First-principles data

* cubic ZrW2O8 (P213): r2SCAN crystal density 4.99 g cm⁻³, ΔE vs. competing phases 47 meV/atom, cohesive energy per atom 6.69 eV/atom [expt.: density = 5210 kg/m³ (cubic)]
* orthorhombic YZr4N6 (Cmcm): r2SCAN crystal density 6.36 g cm⁻³, ΔE vs. competing phases -22 meV/atom, cohesive energy per atom 6.97 eV/atom, electronic DOS g(E_F) 0.11 per eV per atom
* Mg3PN (R-3c): r2SCAN crystal density 2.72 g cm⁻³
* orthorhombic K2CuF4 (Cmce): r²SCAN+U+rVV10 crystal density 3.41 g cm⁻³, ΔE vs. competing phases -5 meV/atom [expt.: K2CuF4 (tetragonal): density = 3.31 g/cm³ (298 K, X-ray density)]
* melt-quenched amorphous Hf0.56Si0.26La0.18O1.91: r²SCAN+rVV10 (remark: a learned potential made the glass) volumetric mass density 6.99 g cm⁻³
* orthorhombic Bi2GeO5 (Cmc21): r2SCAN crystal density 8.09 g cm⁻³, ΔE vs. competing phases 9 meV/atom, cohesive energy per atom 4.36 eV/atom
* tetragonal Ta2Os (I4/mmm): r2SCAN crystal density 18.41 g cm⁻³, ΔE vs. competing phases 32 meV/atom, cohesive energy per atom 8.36 eV/atom, electronic DOS g(E_F) 0.58 per eV per atom
* tetragonal Mg4InSn4 (I4/m): r2SCAN crystal density 5.24 g cm⁻³